With DFT-r2SCAN, we obtain for orthorhombic Sc2Mg3Co2 (space group Cmmm) a ⟨q_Bader⟩(Sc) of 1.41 e, a ⟨q_Bader⟩(Mg) of 0.21 e and a ⟨q_Bader⟩(Co) of -1.73 e.